Computed values

r2SCAN gives Ca5Ga2Sb (I4/mcm) a unit cell volume of 937.6 Å³, a number of formula units Z of 4 and a volume per atom of 29.30 Å³.

AM05 predicts that La2LuSnN (P4/mmm) has a unit cell volume (5 atoms) of 119.9 Å³.

r2SCAN gives KPtN (P42/mmc) a unit cell volume (6 atoms) of 123.5 Å³.

r2SCAN gives La4AsTe3 (Cmmm) a unit cell volume of 530.7 Å³ and a number of formula units Z of 2.

PBE gives Nb6AlSn (Pm-3) a unit cell volume (8 atoms) of 145.4 Å³ and a volume per atom of 18.18 Å³.

r²SCAN+rVV10 predicts that Pb3O4 (Pbam) has a unit cell volume of 230.7 Å³ and a number of formula units Z of 2.

PET-OMat-S (machine-learned potential) predicts that InGa2AlSb4 (I-4) has a unit cell volume (16 atoms) of 505.6 Å³.

r²SCAN+U+rVV10 predicts that CrVF7 (P-1) has a unit cell volume (Z = 2) of 209.5 Å³.

rev-vdW-DF2 predicts that SO2 (P21) has a unit cell volume of 106.1 Å³, a number of formula units Z of 2 and a volume per atom of 17.69 Å³.

r2SCAN predicts that FeMn5Pt4 (Amm2) (remark: doubtful) has a unit cell volume of 299.4 Å³, a number of formula units Z of 2 and a volume per atom of 14.97 Å³.

PBEsol predicts that B2 TiAl has a unit cell volume of 31.45 Å³ and a number of atoms in the cell of 2.

r²SCAN+D3(BJ) gives DyIBr (P21/m) a unit cell volume (Z = 2) of 217.8 Å³ and a volume per atom of 36.30 Å³.

PBE predicts that NaLiNi4O6 (P-3m1) has a unit cell volume of 112.0 Å³ and a number of formula units Z of 1.

HSE06+D3 gives ordered SbSe0.5S1.5 (Cm) a unit cell volume (24 atoms) of 601.9 Å³.

r²SCAN+rVV10 predicts that Ta3Co3Rh2 (Amm2) has a unit cell volume (16 atoms) of 219.6 Å³.

MS2 predicts that Cu3In (Pm-3m) has a unit cell volume (4 atoms) of 54.32 Å³.